DFT results

B1 MgTe by HSE06+BSE => reflectance at 589 nm 29.92 %, refractive index at 589 nm 3.415
Ni2ZnHgGa2 (Pmmm, orthorhombic), 1:1 superlattice by SCAN+rVV10 => reflectance at 589 nm 37.59 %, refractive index at 589 nm 2.091, extinction coefficient at 589 nm 1.961, refractive index at 193 nm 1.072, extinction coefficient at 193 nm 2.046
Cs5AuO2Te (P4/mmm) by HSE06 hybrid DFT => reflectance at 589 nm 10.64 %, refractive index at 589 nm 1.968, extinction coefficient at 589 nm 0.000, refractive index at 193 nm 1.464, extinction coefficient at 193 nm 0.555
Fe4AlSi3 (P4/mmm) by DFT (PBEsol) => reflectance at 589 nm 52.72 %, refractive index at 589 nm 3.088, extinction coefficient at 589 nm 3.068, refractive index at 193 nm 3.167, extinction coefficient at 193 nm 1.933